According to r²SCAN, rhombohedral Ba4Th3PuN8 (R-3m) has a 6d orbital population per Pu atom (occupied states) of 1.7, an EF-referenced center of mass of the occupied Pu 6d partial DOS of -2.23 eV, a 5f orbital population per Pu atom (occupied states) of 4.9, an EF-referenced center of mass of the occupied Pu 5f partial DOS of -1.26 eV, a 2p orbital population per N atom (occupied states) of 4.2 and an EF-referenced center of mass of the occupied N 2p partial DOS of -1.78 eV.
According to r²SCAN+U+rVV10, triclinic PbCu2MnCl8 (P-1) has a closest Cu–Cl contact distance of 2.23 Å, a closest Mn–Cl contact distance of 2.32 Å and a closest Pb–Cl contact distance of 2.87 Å.
At the r²SCAN+rVV10 level, Ir(111) on HfO2(210) (polar orthorhombic hafnia structure) (remark: this method failed a lab check: a work of adhesion's change between two substrates) shows a work of separation W_sep of 1.51 J m-2, a work of adhesion (limited to the metal's work of cohesion) of 1.51 J m-2 and a wetting angle of 119 degrees.
According to PBEsol, F substituting for O (site 7 of 9) in La4LuScO9 (Cm) (1 in 18) has a net magnetic moment of the simulation cell (spin only) of 1 μB and a maximum spin magnetic moment on a single atom of 0.144 μB.
According to r²SCAN, a Ca5Au2/diamond(111) Schottky contact has an interfacial energy γ of 3.39 J m-2.
At the r²SCAN level, the O 1s core level of hexagonal BaAl2O4 (P63) (reference: IrO2, in space group 136) shows a binding energy relative to the valence band maximum of 528.29 eV, a core-level binding energy shift of -1.71 eV, an initial-state component of the XPS chemical shift of -4.28 eV and a screening contribution to the core-level shift of 2.57 eV.
According to r²SCAN, hexagonal ScCuGe (P6_3mc) has a mean imaginary part of the interband dielectric function from 800 to 2500 nm of 12.
At the DD-r²SCANH level, monoclinic TbInF4 (Cm) (remark: 4f levels left out) shows a theoretical VBM–CBM gap of 4.02 eV.